First-principles data

According to LDA, BaCa2Al (P4/mmm) (same cell size and shape as BaCa2Mg) has a mean Fermi speed of 2.913 10⁵ m/s.

According to LDA, L12 Au3Cu has a mean Fermi speed of 8.191 10⁵ m/s.